Simulation summary

[r2SCAN+rVV10] Im-3m Nb(100) on Fm-3m TaN(100), fit 2: work of separation = 3.81 J/m², shortest distance across = 2.28 Å, contact potential = 0.629 eV
[r2SCAN+rVV10] tetragonal In(110) deposited on hexagonal Ru(10-11), coincidence cell 4: work of separation = 3.12 J/m², shortest distance across = 2.69 Å, contact potential = -0.865 eV
[r2SCAN+rVV10] cubic TiN(100) deposited on cubic AlSb(110) (remark: this method failed a lab check: work of separation): work of separation = 0.715 J/m²
[r2SCAN+rVV10] cubic LaRu2(110) deposited on cubic Cu(110), coincidence cell 4: work of separation = 3.36 J/m², shortest distance across = 2.47 Å, contact potential = -0.733 eV
[r2SCAN+rVV10] I4/mmm Pt2Si(112) on Pnma GdScO3(100) (remark: this method failed a lab check: work of separation): work of separation = 1.66 J/m²
[r2SCAN+rVV10] Pnma SrTa2O6(001) on Fm-3m CaF2(110), fit 2: work of separation = 0.924 J/m², shortest distance across = 2.20 Å, interface dipole = 0.951 eV
[r2SCAN+rVV10] tetragonal Ba2SnO4(001) deposited on cubic Ge(100), coincidence cell 4: work of separation = 0.656 J/m², shortest distance across = 1.80 Å, interface dipole = -2.73 eV
[r2SCAN+rVV10] cubic Si(110) deposited on cubic YNiBi(110): work of separation = 2.05 J/m², shortest distance across = 2.30 Å, interface dipole = 1.60 eV
[r2SCAN+rVV10] hexagonal BN(0001) deposited on cubic Xe(111): work of separation = 0.197 J/m², shortest distance across = 3.94 Å, interface dipole = -0.0284 eV
[r2SCAN+rVV10] Pm-3m TiRu(100) on P21/c La2SiO5(010) (remark: this method failed a lab check: work of separation): work of separation = 1.58 J/m²
[r2SCAN+rVV10] cubic Pd(100) deposited on tetragonal BaWO4(001) (remark: this method failed a lab check: work of separation): work of separation = 0.866 J/m²
[r2SCAN+rVV10] P42/mnm RuO2(100) on I41/amd MoB(001), fit 2: work of separation = 3.03 J/m², shortest distance across = 1.39 Å, contact potential = 1.10 eV
[r2SCAN+rVV10] tetragonal YB4(110) deposited on monoclinic As2Te3(100) (remark: this method failed a lab check: work of separation): work of separation = 2.02 J/m²
[r2SCAN+rVV10] monoclinic Co2Al9(001) deposited on hexagonal Ru(10-10): work of separation = 4.59 J/m², shortest distance across = 2.38 Å, contact potential = -0.475 eV
[r2SCAN+rVV10] tetragonal MgGeAs2(110) deposited on orthorhombic TlI(111): work of separation = 0.51 J/m², shortest distance across = 2.82 Å, interface dipole = 0.68 eV
[r2SCAN+rVV10] I41/amd CaCrO4(100) on P21/m V2O5(001): work of separation = 0.36 J/m², shortest distance across = 2.55 Å, interface dipole = 0.42 eV
[r2SCAN+rVV10] Pnma Sb2Se3(100) on P4mm PbTiO3(100): work of separation = 0.41 J/m², shortest distance across = 2.67 Å, interface dipole = -0.40 eV
[r2SCAN+rVV10] orthorhombic Ag3Sn(100) deposited on monoclinic BaBiO3(001) (remark: this method failed a lab check: work of separation): work of separation = 0.76 J/m²
[r2SCAN+rVV10] cubic TmAu(100) deposited on hexagonal Hf(10-10), coincidence cell 3: work of separation = 3.32 J/m², shortest distance across = 2.62 Å, contact potential = 0.546 eV
[r2SCAN+rVV10] cubic RbH(100) deposited on monoclinic BiSe2(100): work of separation = 0.665 J/m², shortest distance across = 1.94 Å, interface dipole = -1.80 eV
[r2SCAN+rVV10] orthorhombic W2C(010) deposited on 4H SiC(10-10) (remark: this method failed a lab check: work of separation): work of separation = 3.82 J/m²
[r2SCAN+rVV10] Fm-3m LaS(100) on Fm-3m YP(100): work of separation = 1.86 J/m², shortest distance across = 2.90 Å, contact potential = -1.91 eV
[r2SCAN+rVV10] cubic AlAs(110) deposited on tetragonal InGaAs2(100) [zincblende (110)], coincidence cell 3: work of separation = 0.99 J/m², shortest distance across = 2.45 Å, interface dipole = -0.06 eV
[r2SCAN+rVV10] cubic MgAl2O4(110) deposited on cubic GaAs(110): work of separation = 1.12 J/m², shortest distance across = 1.94 Å, interface dipole = -1.21 eV
[r2SCAN+rVV10] rhombohedral Sb(0001) deposited on tetragonal TeO2(101) (remark: this method failed a lab check: work of separation): work of separation = 0.24 J/m²
[r2SCAN+rVV10] CuAlO2(01−12) covered by Pd(001) (remark: this method failed a lab check: a work of adhesion's change between two substrates): work of separation = 1.44 J/m², work of adhesion (at most twice the metal's surface energy) = 1.44 J/m², contact angle = 108 degrees
[r2SCAN+rVV10] BL YCBr: work of separation = 0.226 J/m², shear stiffness = 10.6 GPa/nm, gap between the layers' outermost nuclei = 3.156 Å
[r2SCAN+rVV10] cubic Pt(111) deposited on tetragonal Ta2Ni(110): work of separation = 6.32 J/m², shortest distance across = 2.58 Å, contact potential = 1.80 eV
[r2SCAN+rVV10] P21/c ZrO2(110) on P-1 Mg2V2O7(001): work of separation = 1.41 J/m², shortest distance across = 1.97 Å, interface dipole = 0.07 eV
[r2SCAN+rVV10] tetragonal TiAl3(001) deposited on trigonal SiTe2(01-11): work of separation = 2.58 J/m², shortest distance across = 2.62 Å, contact potential = -0.33 eV
[r2SCAN+rVV10] hexagonal SrAgP(0001) deposited on cubic Xe(111): work of separation = 0.21 J/m², shortest distance across = 3.60 Å
[r2SCAN+rVV10] orthorhombic NiSi(111) deposited on cubic HfO2(111) (remark: this method failed a lab check: work of separation): work of separation = 1.26 J/m²